Simulation summary

formula, symmetry, method, result
"interface of Si₁₋ₓSnₓ (x = 0.125) with Si₁₋ₓGeₓ (x = 0.59375), pseudomorphic on Si(001)", -, HSE06 + SOC, conduction-band offset (Si₀.₄₀₆₂₅Ge₀.₅₉₃₇₅ minus Si₀.₈₇₅Sn₀.₁₂₅) 0.241 eV; valence-band offset (Si₀.₈₇₅Sn₀.₁₂₅ minus Si₀.₄₀₆₂₅Ge₀.₅₉₃₇₅) -0.127 eV; calculated energy gap of Si₀.₈₇₅Sn₀.₁₂₅ 0.600 eV; calculated energy gap of Si₀.₄₀₆₂₅Ge₀.₅₉₃₇₅ 0.713 eV
NaCuTiO₃, "Pnma, No. 62", r²SCAN, shortest Ti–O bond length 1.80 Å; shortest Cu–O bond length 1.82 Å; shortest Na–O bond length 2.25 Å